DFT results

Crystal & Theory & Minimum atom–atom distance between film and substrate [Å] & Interface dipole potential [eV] \\
\hline
HoTe(100)/Ho$_2$O$_2$Se(01$\bar{1}$1) junction & r²SCAN+rVV10 & 2.27 & 0.24 \\
Pt(100)/NaHoS$_2$(10$\bar{1}$4) junction & r²SCAN+rVV10 & 2.34 & 1.86 \\